DFT results

Ho2LiRbO4 in Cmcm
functional: r2SCAN meta-GGA
unit cell volume: 457.6 Å³
number of formula units Z: 4

MgPd7Sb2As2 in C2/m
functional: r2SCAN meta-GGA
unit cell volume (24 atoms): 457.0 Å³
volume per atom: 19.04 Å³